Crystal & Space group & Functional & Remark & Result \\
\hline
Ru2CoNiSi8 & P2/m & DFT (PBE) & - & conventional cell volume 170.5 Å³; number of formula units Z 1 \\
F6 K2 Pt1 & P-3m1, trigonal & r2SCAN meta-GGA & - & volume of the unit cell (9 atoms) 131.8 Å³ \\
Cl5 Na2 Tl1 & I4mm, tetragonal & r2SCAN meta-GGA & doubtful: two programs disagree under PBEsol & unit cell volume (16 atoms) 636.0 Å³ \\
Hf1 N4 Nb2 Zr1 & Pmm2, orthorhombic & r2SCAN meta-GGA & - & conventional cell volume 89.63 Å³; number of atoms in the cell 8 \\